Computed values

- Rb2FeCl4 (I4/mmm, no. 139): HSE06 hybrid DFT sizes of the largest moments within atomic spheres (Fe) 3.59 μB
- monoclinic zirconium(IV) oxide (P2_1/c, no. 14), F interstitial adjacent to Zr-site Ga: HSE06 hybrid DFT (remark: shallow levels aren't counted) lowest stable charge -2 e